- trigonal F6MgZn2 [P-31m]: r2SCAN+rVV10 unit cell volume (9 atoms) 98.55 Å³